Q: What does r²SCAN give for GaRuFeTi (I4̄m2)?
A: The electronic density of states at the Fermi level N(E_F) is 0.27 per eV per atom.

Task: estimate the r2SCAN+U result for VZnTlF₆ (Imma).
Answer: net magnetic moment μ 0.00 μB per atom

Q: What does r2SCAN+SOC give for holes in B1 cesium bromide?
A: The maximum PF/τ at room temperature is 32 ×10¹⁰ W/(m K² s), the maximum PF/τ at 600 K is 46 ×10¹⁰ W/(m K² s) and the maximum PF/τ at 900 K is 46 ×10¹⁰ W/(m K² s).

Q: What does r2SCAN+U+rVV10 give for Co(HSeO₃)₂·2H₂O (P2₁/c)?
A: The Curie–Weiss temperature is 3.5 K.

Task: estimate the HSE result for an O vacancy in zinc silicate-III (site 4c at 0.39 0.25 0.86) (remark: further charges may be stable).
Answer: ε(0/2+) − E_v 2.23 eV and E_c − ε(0/2+) 2.47 eV

Task: estimate the GW (G₀W₀@r2SCAN) result for Hf₃SnPb₂O₉ (Cmmm) (on the lattice of Pb2SnTi3O9).
Answer: theoretical bandgap 2.76 eV

Task: estimate the r2SCAN+D3(BJ)-ATM result for a neutral Cu-on-vanadium antisite defect in AlCuV₂ (P4/mmm) (32-atom cell, from the pure elements).
Answer: formation energy E_f 0.75 eV

Q: What does HSE give for ordered ZnS₀.₅Te₀.₅ (R3m) (remark: without LO-TO splitting)?
A: The top zone-centre optical mode is 324 1/cm.

Task: estimate the HSE06+SOC result for n-type carriers in Ga₂InAg₃Se₆ (I4̄).
Answer: Seebeck coefficient (1e+18 cm⁻³ doping, 900 K) -368 μV/K, Seebeck coefficient (1e+19 cm⁻³ doping, 900 K) -184 μV/K and Seebeck coefficient (1e+20 cm⁻³ doping, 900 K) -59 μV/K

Q: What does GGA-PBEsol give for Zr₆C₂N (P3̄1m)?
A: The theoretical bandgap is 0.00 eV.

Task: estimate the r2SCAN with HSE06 band edges result for interstitial Ca in CaB2C2 (I4/mcm) (in the growth that favours it most) (remark: further charges may be stable).
Answer: formation energy at the VBM for charge state +2 1.51 eV, formation energy at the VBM for charge state +1 2.41 eV and formation energy at the VBM for charge state 0 3.38 eV

Q: What does HSE give for a Ga vacancy in IGZO (P2/m) (an ordered alloy) (remark: the host may rearrange around v_Ga(0); v_Ga can rearrange into a lower defect)?
A: The μ_spin(q = 0) is 1 μ_B.

Q: What does r²SCAN give for InAuHf (I4/mmm)?
A: The imaginary part of the interband dielectric function at 3 eV is 20 and the imaginary part of the interband dielectric function at 5 eV is 5.4.

Q: What does r²SCAN give for a (100)-oriented MgKAsO₄ surface (Pna2₁)?
A: The E_vac − E_VBM is 5.50 eV.

Q: What does r²SCAN give for Cu₃Pt₄Ni (I4/mmm)?
A: The elastic stiffness constant C11 is 300 GPa, the elastic stiffness constant C12 is 187 GPa, the elastic stiffness constant C13 is 192 GPa, the elastic stiffness constant C33 is 245 GPa, the elastic stiffness constant C44 is 102 GPa and the elastic stiffness constant C66 is 97.8 GPa.

Task: estimate the r²SCAN result for AlScSr₂S₅ (Cmc2₁).
Answer: elastic stiffness constant C11 124 GPa, elastic stiffness constant C12 29.5 GPa, elastic stiffness constant C13 30.9 GPa, elastic stiffness constant C22 72.8 GPa, elastic stiffness constant C23 41.3 GPa and elastic stiffness constant C33 71.6 GPa

Task: estimate the r²SCAN result for Au₃CuLa₂ (Imm2).
Answer: shear modulus G 18 GPa and elastic modulus 51 GPa

Task: estimate the r²SCAN result for NiZr₃Sc₃Te₂ (P6̄2m).
Answer: shear modulus G 47.8 GPa, elastic modulus 122 GPa, negative ratio of transverse to axial strain 0.28, theoretical density 6.16 g cm⁻³, K 89.1 GPa and elastic anisotropy (universal index) 0.42

Task: estimate the r2SCAN and r2SCAN+rVV10 result for Se₂S (C2) (remark: signs depend on the cell's orientation).
Answer: Pockels tensor component r61 -13.3 pm/V, Pockels tensor component r12 -11.5 pm/V, Pockels tensor component r22 3.74 pm/V, Pockels tensor component r43 -2.84 pm/V, Pockels tensor component r63 -2.40 pm/V and Pockels tensor component r32 -1.30 pm/V

Task: estimate the r²SCAN result for ZrCo2Si2 (I4/mmm).
Answer: heat of formation -0.74 eV per atom

Task: estimate the r2SCAN+rVV10 result for La₃SrAs₄ (P2/c).
Answer: strontium 4d density of states at the Fermi energy per eV per strontium atom 0.32, lanthanum 5d density of states at the Fermi energy per eV per lanthanum atom 0.20, lanthanum 4f density of states at the Fermi energy per eV per lanthanum atom 0.15, arsenic 4s density of states at the Fermi energy per eV per arsenic atom 0.003 and arsenic 4p density of states at the Fermi energy per eV per arsenic atom 1.13

Task: estimate the M06-2X result for ZnCd₂SeSTe (Imm2).
Answer: theoretical bandgap 3.78 eV

Task: estimate the MS2 result for γ-molybdenum monocarbide (P6̄m2) (+2% biaxial strain in the (10-10) plane).
Answer: density of states within about 0.2 eV of the Fermi energy 0.207 states/eV per atom, mean Fermi velocity ⟨v_F⟩ 5.379 10⁵ m/s, strain-induced change in total energy 19.82 meV/atom and mean biaxial stress (tension positive) 15.13 GPa

Task: estimate the r²SCAN result for KLi6IrO6 (R-3m).
Answer: percentage lattice strain Δa/a at 1% volume dilatation 0.35 and axial strain ε_c (%) at a volume strain of 1% 0.30

Q: What does r²SCAN give for the (0001) surface of In5Bi (R32) (ending in half a plane of In over 3 In)?
A: The WF is 3.95 eV.

Task: estimate the r²SCAN result for In₃ZnMg₁₂ (P4/mmm).
Answer: zinc 3d density of states at the Fermi energy per eV per zinc atom 0.005, indium 5s density of states at the Fermi energy per eV per indium atom 0.055 and indium 5p density of states at the Fermi energy per eV per indium atom 0.60

Task: estimate the r2SCAN+U result for Ni3Fe4(PO4)6 (P-1).
Answer: net magnetic moment μ 0.00 μB per atom

Q: What does r²SCAN give for Y3Pd2CuAl3 (P-62m)?
A: The reflectivity (450 nm) is 50 %, the reflectivity (550 nm) is 53 %, the reflectivity (633 nm) is 54 % and the reflectivity (650 nm) is 55 %.

Q: What does r²SCAN give for Ir₅Sc (Cmmm)?
A: The net magnetic moment μ is 0.00 μB per atom.

Task: estimate the r²SCAN result for Ga₃Cu₂NiZr₂Sc (Amm2).
Answer: scandium 3d density of states at the Fermi energy per eV per scandium atom 0.98, zirconium 4d density of states at the Fermi energy per eV per zirconium atom 1.28, nickel 3d density of states at the Fermi energy per eV per nickel atom 0.37, copper 3d density of states at the Fermi energy per eV per copper atom 0.16, gallium 4s density of states at the Fermi energy per eV per gallium atom 0.014 and gallium 4p density of states at the Fermi energy per eV per gallium atom 0.34

Task: estimate the r²SCAN result for a (101̄1)-oriented WSc₂Ba₃O₉ surface (P3̄m1) (terminated by a half layer of BaO over ScO₂).
Answer: filled surface-state level above E_v 0.35 eV and mean of the two principal surface stresses (tension positive) 0.2 N/m

Q: What does r2SCAN+SOC give for n-type carriers in HfCu₂Ba₂S₅ (C2/m) (remark: The undoped crystal's own electrons and holes change the coefficient by 10 μV/K or more up to 10¹⁹ per cm³ at 600 K and up to 10¹⁹ at 900 K, and the second set's often at heavier doping and lower temperature too. Those values hang on the gap, and on giving electrons and holes the same relaxation time. r2SCAN usually makes a gap too narrow. HSE06 gives these bands a gap of 1.07 eV)?
A: The largest ratio of power factor to scattering time at room temperature with a thermopower of at least 100 μV/K in magnitude is 5.1 ×10¹⁰ W/(m K² s).